We ran PBEsol on cubic KNa₂Sb [Fm3̄m] (under 1.5 GPa) and found that its lowest optical phonon at the zone centre (negative if imaginary) is 105.4 cm⁻¹, its mean lattice thermal conductivity at 300 K is 2.002 W/(m K) and its mean lattice thermal conductivity at 300 K with a single isotope of each element is 2.006 W/(m K).